Y3AlGe3 [Cmcm] by r²SCAN -> plasma energy ħω_p 3.11 eV, r.m.s. Fermi speed 4.06 ×10⁵ m/s, ρ·λ 22.9 ×10⁻¹⁶ Ω m², plasma frequency along the direction where it is lowest 2.68 eV, Drude plasma energy (maximum over directions) 3.44 eV, ρλ along the most favorable axis 18.1 ×10⁻¹⁶ Ω m²
CrFe7 [I4/mmm] by r²SCAN -> plasma energy ħω_p 4.15 eV, r.m.s. Fermi speed 3.94 ×10⁵ m/s, ρ·λ 12.6 ×10⁻¹⁶ Ω m², plasma frequency along the direction where it is lowest 3.37 eV, Drude plasma energy (maximum over directions) 4.48 eV, ρλ along the most favorable axis 11.0 ×10⁻¹⁶ Ω m²
Sr2Pd3AgZn4 [P-4m2] by r²SCAN -> plasma energy ħω_p 4.77 eV, r.m.s. Fermi speed 6.93 ×10⁵ m/s, ρ·λ 15.7 ×10⁻¹⁶ Ω m², plasma frequency along the direction where it is lowest 3.42 eV, Drude plasma energy (maximum over directions) 5.32 eV, ρλ along the most favorable axis 12.9 ×10⁻¹⁶ Ω m²
MoRuB [Pnma] by r²SCAN -> plasma energy ħω_p 3.50 eV, r.m.s. Fermi speed 3.49 ×10⁵ m/s, ρ·λ 15.8 ×10⁻¹⁶ Ω m², plasma frequency along the direction where it is lowest 2.13 eV, Drude plasma energy (maximum over directions) 5.12 eV, ρλ along the most favorable axis 7.94 ×10⁻¹⁶ Ω m²
Zr2TaC3 [Pnma] by r²SCAN -> plasma energy ħω_p 4.85 eV, r.m.s. Fermi speed 7.08 ×10⁵ m/s, ρ·λ 15.4 ×10⁻¹⁶ Ω m², plasma frequency along the direction where it is lowest 4.65 eV, Drude plasma energy (maximum over directions) 5.16 eV, ρλ along the most favorable axis 13.3 ×10⁻¹⁶ Ω m²
Ti5FeRu4 [P4/mmm] by r²SCAN -> plasma energy ħω_p 3.42 eV, r.m.s. Fermi speed 5.02 ×10⁵ m/s, ρ·λ 22.6 ×10⁻¹⁶ Ω m², plasma frequency along the direction where it is lowest 2.44 eV, Drude plasma energy (maximum over directions) 3.81 eV, ρλ along the most favorable axis 18.7 ×10⁻¹⁶ Ω m²
LaMgAl3 [I-4m2] by r²SCAN -> plasma energy ħω_p 3.18 eV, r.m.s. Fermi speed 4.48 ×10⁵ m/s, ρ·λ 23.8 ×10⁻¹⁶ Ω m², plasma frequency along the direction where it is lowest 3.08 eV, Drude plasma energy (maximum over directions) 3.36 eV, ρλ along the most favorable axis 20.5 ×10⁻¹⁶ Ω m²
Ca4Ga2Si5 [P2/m] by r²SCAN -> plasma energy ħω_p 3.50 eV, r.m.s. Fermi speed 6.42 ×10⁵ m/s, ρ·λ 27.0 ×10⁻¹⁶ Ω m², plasma frequency along the direction where it is lowest 3.26 eV, Drude plasma energy (maximum over directions) 3.90 eV, ρλ along the most favorable axis 23.7 ×10⁻¹⁶ Ω m²
Y2NiPd [Pmn21] by r²SCAN -> plasma energy ħω_p 3.62 eV, r.m.s. Fermi speed 3.78 ×10⁵ m/s, ρ·λ 15.2 ×10⁻¹⁶ Ω m², plasma frequency along the direction where it is lowest 2.96 eV, Drude plasma energy (maximum over directions) 4.12 eV, ρλ along the most favorable axis 12.4 ×10⁻¹⁶ Ω m²
CaMnFeC2 [I-4m2] by r²SCAN -> plasma energy ħω_p 3.75 eV, r.m.s. Fermi speed 3.81 ×10⁵ m/s, ρ·λ 14.8 ×10⁻¹⁶ Ω m², plasma frequency along the direction where it is lowest 2.77 eV, Drude plasma energy (maximum over directions) 4.15 eV, ρλ along the most favorable axis 11.9 ×10⁻¹⁶ Ω m²
AgPdTe2 [Pmma] by r²SCAN -> plasma energy ħω_p 4.48 eV, r.m.s. Fermi speed 6.12 ×10⁵ m/s, ρ·λ 16.2 ×10⁻¹⁶ Ω m², plasma frequency along the direction where it is lowest 3.76 eV, Drude plasma energy (maximum over directions) 5.04 eV, ρλ along the most favorable axis 13.1 ×10⁻¹⁶ Ω m²
Sc2Zn16In [R3m] by r²SCAN -> plasma energy ħω_p 4.24 eV, r.m.s. Fermi speed 7.11 ×10⁵ m/s, ρ·λ 20.6 ×10⁻¹⁶ Ω m², plasma frequency along the direction where it is lowest 4.11 eV, Drude plasma energy (maximum over directions) 4.47 eV, ρλ along the most favorable axis 19.2 ×10⁻¹⁶ Ω m²